DFT results

crystal	symmetry	functional	remark	result	experimental value
tetragonal beta-bismuth(III) oxide (100) surface	-	DFT (r2SCAN)	-	specific surface energy 0.39 J/m^2	-
NaCl-type indium monotelluride	-	MACE-MPA-0 (machine-learned potential)	-	B0 36 GPa	bulk modulus 69.7 GPa (6-coordinate)
AgAu2In3O6 (13-1) surface	C2/m, monoclinic	r²SCAN+rVV10	-	specific surface energy 0.97 J/m^2	-
cubic FeNi3 (110)/hexagonal AlN (11-20) interface	-	r²SCAN+rVV10 with HSE06 band edges	this method failed a lab check: a barrier's change between two metals on one substrate	ΦBn 3.14 eV; ΦBp 2.51 eV	-